First-principles data

I-42d MgSiAs2(001) on R-3m NaScO2(10-11) | r2SCAN+rVV10 with HSE06 band edges | ΔE_v (MgSiAs2 relative to NaScO2): 2.25 eV | ΔE_c (MgSiAs2 relative to NaScO2): -1.78 eV
CaY2Sc (P4/mmm, #123) | r²SCAN | modulus of rigidity (G): 19.8 GPa | Young's modulus (Y): 49.9 GPa | Poisson's ratio ν: 0.26 | theoretical density: 3.24 g/cm3 | hydrostatic bulk modulus: 34.2 GPa | elastic anisotropy index Aᵁ: 2.1